{"formula": "Si2Se", "sg": "P2_1/m", "xc": "r2SCAN+rVV10", "unit-cell volume (6 atoms) [Å³]": 137.0}
{"formula": "Y5Ru3", "sg": "C2/m", "xc": "DFT-r2SCAN", "unit cell volume (32 atoms) [Å³]": 761.9}
{"formula": "Cd4GeSiO8", "sg": "P2/m", "xc": "PET-MAD-S 1.6 (machine-learned potential)", "volume of the unit cell [Å³]": 155.8, "number of formula units Z": 1}
{"formula": "WTa2CN2", "sg": "Pm", "xc": "r2SCAN+SOC", "unit-cell volume [Å³]": 67.73, "number of atoms in the cell": 6}
{"formula": "RhPdAl2", "sg": "Fm-3m", "xc": "DFT-r2SCAN", "unit cell volume (Z = 4) [Å³]": 219.7}
{"formula": "Ti2Hf2O", "sg": "P4/mmm", "xc": "MACE-MPA-0 (machine-learned potential)", "conventional cell volume [Å³]": 80.69, "number of atoms in the cell": 5}
{"formula": "AuSrGeH", "sg": "P3m1", "xc": "DFT-r2SCAN", "unit-cell volume (4 atoms) [Å³]": 75.88}
{"formula": "GePSe", "sg": "P-1", "xc": "rVV10", "unit-cell volume [Å³]": 147.2, "number of atoms in the cell": 6}
{"formula": "K2SeS", "sg": "P6_3mc", "xc": "AM05", "unit cell volume [Å³]": 261.2, "number of atoms in the cell": 8}
{"formula": "alpha-SrSi2", "xc": "DFT (LDA)", "conventional cell volume [Å³]": 265.6, "number of formula units Z": 4}
{"formula": "SiC2N4", "sg": "Pn-3m", "xc": "DFT-PBEsol", "unit cell volume [Å³]": 298.0, "number of formula units Z": 2}
{"formula": "SrNbTeO6", "sg": "P-31c", "xc": "DFT-r2SCAN", "cell volume V (Z = 2) [Å³]": 266.8, "volume per atom [Å³]": 14.82}
{"formula": "Ti6N", "sg": "P-31m", "xc": "r2SCAN-L", "cell volume V [Å³]": 107.6, "number of atoms in the cell": 7}
{"formula": "Ta3YO9", "sg": "P2_1/m", "xc": "DFT-r2SCAN", "cell volume V [Å³]": 321.9, "number of atoms in the cell": 26, "volume per atom [Å³]": 12.38}
{"formula": "Zn6HfMg2", "sg": "P6/mmm", "xc": "r2SCAN+D3(BJ)-ATM", "volume of the conventional unit cell (Z = 1) [Å³]": 145.5}
{"formula": "Pd2SrGe2", "sg": "Fmmm", "xc": "DFT-r2SCAN", "unit cell volume (Z = 4) [Å³]": 398.3}
{"formula": "CdGa2S4", "sg": "C2", "xc": "DFT-PBEsol", "volume of the conventional unit cell (Z = 2) [Å³]": 309.9, "volume per atom [Å³]": 22.14}
{"formula": "VBa2Se4", "sg": "P2_1/m", "xc": "PET-OMat-S (machine-learned potential)", "conventional cell volume [Å³]": 445.5, "number of formula units Z": 2}
{"formula": "Ru4MoTaTi2", "sg": "P4/mmm", "xc": "DFT-r2SCAN", "volume of the unit cell (8 atoms) [Å³]": 119.4, "volume per atom [Å³]": 14.92}
{"formula": "low-temperature monoclinic BiBaO3", "sg": "P2_1/c", "xc": "DFT-PBEsol", "unit cell volume (20 atoms) [Å³]": 327.8, "volume per atom [Å³]": 16.39}
{"formula": "TiN", "xc": "DFT-PBEsol", "unit cell volume [Å³]": 74.29, "number of atoms in the cell": 8, "volume per atom [Å³]": 9.286}
{"formula": "Cr2N", "sg": "P6_3/mmc", "xc": "r2SCAN-L", "volume of the unit cell [Å³]": 55.50, "number of atoms in the cell": 6}
{"formula": "SnSO4", "sg": "C222_1", "xc": "DFT-PBE", "volume of the conventional unit cell [Å³]": 396.5, "number of formula units Z": 4}
{"formula": "chalcopyrite AlAgSe2", "xc": "revPBE", "cell volume (16 atoms) [Å³]": 415.8}
{"formula": "Zn3Cu2Sc3", "sg": "P-62m", "xc": "HSE12s", "unit-cell volume [Å³]": 143.3, "number of formula units Z": 1}
{"formula": "Ru3Sr2BaO9", "sg": "Cmmm", "xc": "MS2", "unit cell volume [Å³]": 372.9, "number of formula units Z": 2}
{"formula": "Pd5MgSi", "sg": "P4/mmm", "xc": "DFT-r2SCAN", "cell volume (7 atoms) [Å³]": 106.8}
{"formula": "NiNbSi", "sg": "Imma", "xc": "SCAN", "conventional cell volume [Å³]": 154.7, "number of formula units Z": 4}
{"formula": "PdNi2Br6", "sg": "P-31m", "xc": "r2SCAN+rVV10", "cell volume [Å³]": 215.1, "number of formula units Z": 1, "volume per atom [Å³]": 23.90}
{"formula": "InB3O6", "sg": "C2", "xc": "DFT-PBE", "cell volume (Z = 2) [Å³]": 249.0, "volume per atom [Å³]": 12.45}
{"formula": "WTi2Si2", "sg": "P4/mbm", "xc": "DFT-r2SCAN", "volume of the unit cell [Å³]": 146.6, "number of atoms in the cell": 10}
{"formula": "AuNb3", "sg": "P4/mmm", "xc": "DFT (LDA)", "conventional cell volume (Z = 1) [Å³]": 68.37}